barium cobalt tin oxide (BaCo₂Sn₂O₇) (C2/m, #12)
functional: r2SCAN+U shifted to the HSE06 gap
n(0): 2.03
ion-clamped dielectric constant: 4.13
real part of the complex refractive index at 589 nm: 2.09
zero-frequency electronic birefringence Δn(0): 0.013
Δn at 589 nm: 0.020
absorption threshold for vertical transitions at α = 1 μm⁻¹: 3.20 eV

calcium gallium silicide (CaGaSi) (P-6m2, #187)
functional: r2SCAN
mean Ca Bader volume: 14.5 Å³
mean Ga Bader volume: 23.3 Å³
mean Si Bader volume: 26.4 Å³

ScAsO₄·H₂O (P-1, #2)
functional: r2SCAN
magnitude of C_Q(As): 22.0 MHz
highest ν_NQR(As): 11.7 MHz

ZnH₂Se₂O₈ (P2₁/c, #14), free carriers (electrons)
functional: HSE06 + SOC
S (900 K, doping 1e+18 cm⁻³): -554 μV/K
S (900 K, doping 1e+19 cm⁻³): -357 μV/K
S (900 K, doping 1e+20 cm⁻³): -172 μV/K

lithium magnesium manganese germanide (LiMgMn₂Ge₂) (P4mm, #99)
functional: r2SCAN
net magnetization after relaxing the spin orientations: 0.41 T
E_FM − E_min (minimum over collinear and non-collinear orders): 158 meV per magnetic atom

Tl3Sm2TmSe6 (C2/m)
functional: r2SCAN+rVV10 shifted to the HSE06 gap
remark: 4f levels left out
calculated onset energy in excess of the band gap E_g: 1.06 eV
absorption threshold for vertical transitions at α = 10 μm⁻¹: 3.41 eV
α at 589 nm (direct transitions only): 0.00 per μm
η_max of an ideal 0.5 μm thick solar cell (direct transitions only): 4.7 %

PdO2 (Pnnm)
functional: HSE06 + SOC
number density of carriers of each sign without doping at 900 K: 1e+17 cm⁻³

strontium arsenide (Sr₃As) (R-3m, #166)
functional: r2SCAN+rVV10
unscreened plasma energy of the conduction electrons: 1.90 eV
minimum Drude plasma frequency over polarization directions: 1.22 eV
lowest plasmon energy ħω_pl: 9.13 eV
solar absorptance of an opaque sample: 63 %
visible transmittance T_vis at a film thickness of 10 nm: 63 %
bandwidth of hyperbolic dispersion: 0.00 eV